Formula	Symmetry	Functional	Remark	Result
HfZr2VN4	C2	r²SCAN	another spin order may be lower	magnetic moment 2.12 μB per formula unit
orthorhombic MnCr$_{2}$C$_{2}$	Cmcm, No. 63	r²SCAN	-	total magnetic moment 0.00 μB/formula unit
Heusler Ru2MnSi	Fm-3m	r²SCAN	-	magnetic moment 0.00 μB per formula unit
rhombohedral Mo$_{3}$S$_{3}$Br	R-3, No. 148	r²SCAN	-	total magnetic moment 0.00 μB per formula unit
Sr2NdSmMn4O12	Cm	r²SCAN	4f moments left out	magnetic moment 14.0 μB/formula unit
CoB	P6/mmm	r²SCAN	-	net magnetic moment 1.37 μB per formula unit
trigonal WMo$_{3}$Ti$_{4}$C$_{4}$N$_{4}$	P3m1, No. 156	GGA-PBE	another spin order may be lower	magnetic moment 3.19 μB per formula unit
NpCuPO	P4/nmm	HSE06	other calculations of this phase find no net moment	magnetic moment per formula unit 3.00 μB
Mn2In2O7	Fd-3m	r2SCAN+U	-	total spin moment per formula unit 6.00 μB
tetragonal GaAg$_{2}$TlTe$_{4}$	I-4, No. 82	r2SCAN+rVV10	-	total magnetic moment 0.00 μB/formula unit
tetragonal MgLi$_{2}$H$_{4}$	P4$_{1}$22, No. 91	r2SCAN+rVV10	-	total magnetic moment 0.00 μB/formula unit
rhombohedral FeBiO$_{3}$	R3c, No. 161	GGA-PBE	not the ground state	magnetic moment 3.78 μB/formula unit
orthorhombic CoNaCsI$_{4}$	Pnma, No. 62	r2SCAN+rVV10	-	net moment per formula unit 0.00 μB
orthorhombic NiPdCo$_{2}$	Pmmm, No. 47	GGA-PBEsol	another spin order may be lower	total spin moment 4.74 μB/formula unit
CaLaInSnO6	Pc	r²SCAN	-	net magnetic moment 0.00 μB/formula unit
rhombohedral Al$_{8}$CdAg	R3m, No. 160	r²SCAN	-	magnetic moment per formula unit 0.00 μB
hexagonal W$_{2}$CO$_{2}$	P-6m2, No. 187	r²SCAN	-	net magnetic moment 0.00 μB/formula unit
monoclinic GaCuLiSe$_{3}$	Cc, No. 9	r²SCAN	-	magnetic moment 0.00 μB/formula unit
rhombohedral AlSiS	R-3m, No. 166	r²SCAN	-	total magnetic moment 0.00 μB per formula unit
Mn2Pt3Al	P4mm	GGA-PBEsol	another spin order may be lower	magnetic moment per formula unit 7.17 μB
K2ZrS3	Cmc21	GGA-PBE	-	net magnetic moment 0.00 μB per formula unit
cubic Rh$_{3}$YC	Pm-3m, No. 221	GGA-PBE	-	magnetic moment 0.00 μB/formula unit
trigonal Cu$_{5}$NiRh$_{4}$	P3m1, No. 156	HSE06	doubtful; another spin order may be lower	magnetic moment 2.11 μB/formula unit
Ta2MoO7	Cm	r2SCAN+U+rVV10	the magnetic order is undecided	magnetic moment per formula unit 0.67 μB